First-principles data

HfSiC2 [Pmm2]; rev-vdW-DF2; unit-cell volume: 49.78 Å³; number of atoms in the cell: 4
bismuthinite (Bi2S3); PET-OMat-S (machine-learned potential); unit-cell volume (Z = 4): 527.4 Å³
SrMgGe2O6 [R3]; HSE06; conventional cell volume (hexagonal axes, 30 atoms): 330.3 Å³
BaCuH3 [Pm-3m]; r2SCAN; unit-cell volume (Z = 1): 59.80 Å³
NaCu3S2 [P-42m]; PBEsol; unit-cell volume: 245.4 Å³; number of formula units Z: 2; volume per atom: 20.45 Å³
TaW2Mo2 [Cm]; PET-MAD-S 1.6 (machine-learned potential); volume of the conventional unit cell: 162.1 Å³; number of atoms in the cell: 10
Bi2Te3 [R-3c]; HSE06; unit cell volume (hexagonal axes, Z = 6): 1138 Å³
BaCaPI [Pmm2]; r2SCAN; unit cell volume (Z = 1): 184.2 Å³
TiPd7 [Fm-3m]; SevenNet-l3i5 (machine-learned potential); unit cell volume (32 atoms): 491.6 Å³
TiRuNiAl [F-43m]; optB88-vdW; unit-cell volume: 215.2 Å³; number of formula units Z: 4; volume per atom: 13.45 Å³
FeAu2In [Pmmm]; PBEsol; volume of the conventional unit cell (4 atoms): 66.19 Å³
AuAlS2 [C2/m]; HISS; volume of the unit cell (Z = 2): 153.6 Å³
TlWF6 [R-3m]; HSE06; conventional cell volume (hexagonal axes): 442.8 Å³; number of formula units Z: 3
CsThIr4Si4 [P4/mmm]; r²SCAN+rVV10; conventional cell volume: 204.0 Å³; number of atoms in the cell: 10
L12 MgAg3 [Pm-3m]; PBEsol; unit cell volume (Z = 1): 67.91 Å³; volume per atom: 16.98 Å³
Sc2TiSiO7 [Cm]; r2SCAN; cell volume (22 atoms): 269.7 Å³; volume per atom: 12.26 Å³
BaPdBi2O6 [R3]; r²SCAN+D3(BJ)-ATM; unit cell volume (hexagonal axes): 488.4 Å³; number of atoms in the cell: 30; volume per atom: 16.28 Å³
PdSe2 [Pa-3]; optB86b-vdW; unit-cell volume (Z = 4): 241.0 Å³
Ta2WMo2 [Fmmm]; PBEsol; unit cell volume (Z = 4): 325.3 Å³
orthorhombic CsMgH3; r2SCAN; unit cell volume (30 atoms): 519.6 Å³
Na3YIn2O6 [C2/m]; HSE06; unit cell volume (Z = 2): 308.6 Å³
BaTiH4 [R-3m]; PBEsol; cell volume (hexagonal axes): 201.8 Å³; number of formula units Z: 3
TbNiGa4 [Cmcm]; r2SCAN; unit cell volume (Z = 4): 403.2 Å³
Ta3Pt [Pm-3n]; HISS; unit cell volume (8 atoms): 136.8 Å³
Sr2NiSi3 [P-62m]; PBEsol; unit cell volume: 383.4 Å³; number of atoms in the cell: 18
NaBeP [P4/nmm]; r2SCAN; unit cell volume (6 atoms): 94.26 Å³; volume per atom: 15.71 Å³
NbMoV2Se8 [Pmmm]; PBE; volume of the unit cell (Z = 1): 262.4 Å³
Cs2S5 [P212121]; r²SCAN+rVV10; unit cell volume: 874.4 Å³; number of atoms in the cell: 28
chalcopyrite AgInSe2 [I-42d]; optPBE-vdW; cell volume (16 atoms): 469.9 Å³; volume per atom: 29.37 Å³
SrAgZnGa [Cm]; PET-MAD-S 1.6 (machine-learned potential); unit cell volume (8 atoms): 188.9 Å³; volume per atom: 23.61 Å³
Pd3WSSe4 [P3m1]; r²SCAN+rVV10; unit cell volume (Z = 1): 180.8 Å³
Ag2HgSnS2Se2 [Fmm2]; optPBE-vdW; unit-cell volume (Z = 4): 883.9 Å³